Computed values

intermetallic MnFe6Al5 in Cmmm | r²SCAN | field gradient Vzz (Mn): -2.81 ×10²¹ V/m² | field gradient's asymmetry (Mn): 0.90 | quadrupole coupling size (Mn): 22.4 MHz | highest NQR line (Mn): 6.04 MHz